DFT results

AlB2-type ZrB2 (space group P6/mmm)
functional: r²SCAN+rVV10
unit cell volume: 30.72 Å³
number of atoms in the cell: 3

Pt5Pd3 (space group #123)
functional: r²SCAN
cell volume (8 atoms): 120.8 Å³

Na2Hg2O3 (space group #44)
functional: r²SCAN
conventional cell volume (14 atoms): 232.0 Å³
volume per atom: 16.57 Å³

Al7P6Sb (space group #8)
functional: r²SCAN
cell volume: 604.2 Å³
number of atoms in the cell: 28

ordered Al0.75In0.25As0.25Sb0.75 (space group #160)
functional: r²SCAN
unit-cell volume (hexagonal axes): 696.4 Å³
number of atoms in the cell: 24

BaPdC2 (space group P41)
functional: r²SCAN+rVV10
unit-cell volume (Z = 4): 279.2 Å³

ordered Pd2NiSi2.5Ge1.5 (space group #8)
functional: r²SCAN
cell volume V (28 atoms): 428.3 Å³

LaRuSi (space group #129)
functional: PET-MAD-S 1.6 (machine-learned potential)
unit cell volume (6 atoms): 129.1 Å³
volume per atom: 21.52 Å³

SrPdGa4 (space group #63)
functional: GGA-PBEsol
unit cell volume (Z = 4): 458.3 Å³

Hg3SeTe2 (space group #119)
functional: PET-OMat-S (machine-learned potential)
unit-cell volume (12 atoms): 417.9 Å³

CdHg5Se3S3 (space group Pm)
functional: Stillinger-Weber (force field)
volume of the conventional unit cell: 318.3 Å³
number of atoms in the cell: 12
volume per atom: 26.52 Å³

Sr6SnGeO2 (space group Fm-3m)
functional: MACE-MPA-0+D3(BJ) (machine-learned potential)
volume of the conventional unit cell: 1028 Å³
number of formula units Z: 4
volume per atom: 25.71 Å³

K2O2 (space group Cmce)
functional: r²SCAN
volume of the conventional unit cell (16 atoms): 300.3 Å³

HfV2TaN4 (space group #156)
functional: GGA-PBE
cell volume V (16 atoms): 160.4 Å³
volume per atom: 10.03 Å³

cubic perovskite BaMoO3 (space group Pm-3m)
functional: GGA-PBE
unit-cell volume: 67.55 Å³
number of atoms in the cell: 5

KCuRhBr6 (space group #5)
functional: r²SCAN+U+rVV10
cell volume V (18 atoms): 529.0 Å³
volume per atom: 29.39 Å³

LuRhGe2 (space group Pnma)
functional: r²SCAN
unit cell volume: 277.9 Å³
number of formula units Z: 4

BaSrPtI (space group #11)
functional: MACE-MPA-0 (machine-learned potential)
unit cell volume (8 atoms): 292.1 Å³

Ca3Pd2 (space group #148)
functional: r²SCAN
volume of the conventional unit cell (hexagonal axes): 1164 Å³
number of atoms in the cell: 45

NaLiTiF6 (space group P312)
functional: r²SCAN+D3(BJ)-ATM
unit cell volume: 101.2 Å³
number of atoms in the cell: 9

LiCa2AgCl6 (space group R3)
functional: r²SCAN
unit cell volume (hexagonal axes): 737.0 Å³
number of atoms in the cell: 30

ordered Sc0.5Ga0.25Al0.25N (space group #123)
functional: PET-OMAD-S+D3(BJ) (machine-learned potential)
unit-cell volume (8 atoms): 79.55 Å³

ordered CoSb0.75As0.25 (space group #25)
functional: r²SCAN
conventional cell volume (8 atoms): 127.8 Å³

K4TlY3O8 (space group #166)
functional: r²SCAN
cell volume (hexagonal axes, 48 atoms): 766.1 Å³
volume per atom: 15.96 Å³